Simulation summary

compound, space group, theory, cell volume V (hexagonal axes) [Å³], number of atoms in the cell
NiPt, R3̄m, MACE-MPA-0 (machine-learned potential), 163.5, 12